## ScHfN (P-6m2)
rMS-RPBEl results
formation energy: -1.13 eV/atom